| Compound | Symmetry | Case | Functional | Remark | NH₃ dissociation barrier relative to the adsorbed molecule at the r2SCAN level [eV] | r2SCAN transition-state energy for NH₃ dissociation [eV] |
|---|---|---|---|---|---|---|
| Ta₃Al | No. 223 | (211)-oriented surface | r2SCAN | on (211), next to Ta | 0.73 | -0.719 |